Simulation summary

compound & space group & system & functional & result \\
\hline
MnPt5Zn4 & P4/mmm & - & r2SCAN meta-GGA & elastic constant (C11) 323 GPa; elastic constant (C12) 99.1 GPa; elastic constant (C13) 165 GPa; elastic constant (C33) 240 GPa; elastic constant (C44) 92.0 GPa; elastic constant (C66) 63.8 GPa \\
TiV$_2$Mn$_3$ & P4/mmm, no. 123 & - & r2SCAN meta-GGA & energy of formation -0.20 eV per atom \\
Na3In(PO4)2 & C2/m & electrons & HSE06+SOC & Seebeck coefficient at 900 K (doping 1e+18 per cm³) -554 μV/K; Seebeck coefficient at 900 K (doping 1e+19 per cm³) -357 μV/K; Seebeck coefficient at 900 K (doping 1e+20 per cm³) -172 μV/K \\
Cd$_2$Sn$_3$O$_8$ & C2/m, no. 12 & - & r2SCAN meta-GGA & shear modulus 36 GPa; Young's modulus 99 GPa \\